r2SCAN+rVV10 predicts that Cs2YbMgBi2 [P-4m2] has a volume of the unit cell (6 atoms) of 242.8 Å³ and a volume per atom of 40.46 Å³. rigid-ion Morse (force field) predicts that Mg<sub>2</sub>SnGeO<sub>6</sub> [#146] has a unit-cell volume (hexagonal axes, 30 atoms) of 319.8 Å³. hybrid DFT (HSE06) gives ScAuLiAl [#216] a cell volume (16 atoms) of 262.6 Å³. AM05 gives Ta<sub>2</sub>TiSiC<sub>4</sub> [#156] a volume of the conventional unit cell of 101.4 Å³, a number of atoms in the cell of 8 and a volume per atom of 12.68 Å³.